Calculated properties

Au₂Ba₈In₃ in Cmmm by DFT (r2SCAN) → hyperbolic bandwidth 0.00 eV, mean imaginary part of the interband dielectric function from 800 to 2500 nm 27